Compound, Theory, Remark, Result
"film of Pt (100) [Fm-3m] on PbS (100) [Fm-3m], lattice match 3", r2SCAN+rVV10, this method failed a lab check: work of separation, interfacial work of separation 1.98 J/m^2
"film of IrGe (011) [Pnma] on Ru (0001) [P6_3/mmc], lattice match 2", r2SCAN+rVV10, -, interfacial work of separation 3.53 J/m^2; shortest interatomic distance across the interface 2.34 angstrom; ΔΦ (IrGe relative to Ru) -0.326 eV